RuPaB4 (space group Cmmm, orthorhombic) was studied in r2SCAN, where its first-neighbor distance r(B–B) equals 1.71 angstrom, its closest Ru–B contact distance equals 2.27 angstrom and its closest Pa–B contact distance equals 2.67 angstrom.
Within r²SCAN+U, InCeRb2Br6 (space group P21/c, monoclinic) is found to have a closest Ce–Br contact distance of 2.91 angstrom, a closest In–Br contact distance of 3.23 angstrom and a closest Rb–Br contact distance of 3.44 angstrom.
NiZrHf2 (space group P4/mmm, tetragonal) was studied in r2SCAN, where its closest Hf–Ni contact distance equals 2.75 angstrom and its closest Hf–Zr contact distance equals 3.13 angstrom.
C10H18CdN4O8 (space group C2/m) was studied in r²SCAN+rVV10, where its closest H–O contact distance equals 0.98 angstrom, its closest N–H contact distance equals 1.03 angstrom, its closest H–C contact distance equals 1.08 angstrom, its closest C–O contact distance equals 1.26 angstrom, its closest N–C contact distance equals 1.33 angstrom and its first-neighbor distance r(C–C) equals 1.40 angstrom.
ordered MnBr1.5Cl0.5 (space group C2/m, monoclinic) was studied in r²SCAN+U+rVV10, where its closest Mn–Cl contact distance equals 2.56 angstrom and its closest Mn–Br contact distance equals 2.66 angstrom.
Sn8Ni3La4 (space group Pmm2, orthorhombic) was studied in r2SCAN, where its closest Ni–Sn contact distance equals 2.49 angstrom, its first-neighbor distance r(Sn–Sn) equals 2.86 angstrom and its closest La–Sn contact distance equals 3.34 angstrom.
Within r2SCAN, Al2Cu4HfSr (space group P-6m2, hexagonal) is found to have a closest Cu–Al contact distance of 2.49 angstrom, a closest Hf–Cu contact distance of 2.55 angstrom and a closest Sr–Cu contact distance of 3.14 angstrom.
Within r2SCAN, TiInNa2S4 (space group P2/m, monoclinic) is found to have a closest Ti–S contact distance of 2.54 angstrom, a closest In–S contact distance of 2.61 angstrom and a closest Na–S contact distance of 2.82 angstrom.
Ti4Cr2Ba2O13 (space group C2/m, monoclinic) was studied in r²SCAN+U, where its closest Ti–O contact distance equals 1.78 angstrom, its closest Cr–O contact distance equals 1.94 angstrom and its closest Ba–O contact distance equals 2.69 angstrom.
Within r2SCAN, G-phase Ni16Cr6Si7 is found to have a closest Ni–Si contact distance of 2.24 angstrom and a closest Cr–Ni contact distance of 2.64 angstrom.
Within r2SCAN, Bi2Rb4O5 (space group Cm, monoclinic) is found to have a closest Bi–O contact distance of 2.02 angstrom and a closest Rb–O contact distance of 2.75 angstrom.
Within r2SCAN, TlK (space group Cmce, orthorhombic) is found to have a first-neighbor distance r(Tl–Tl) of 3.07 angstrom and a closest K–Tl contact distance of 3.63 angstrom.